Simulation summary

orthorhombic Sc3HfCo4 [Pmmm] (-1.5% biaxial strain in the (001) plane) was studied in PBEsol+DMFT, where its electronic specific-heat coefficient γ equals 22.944 mJ/(mol K²).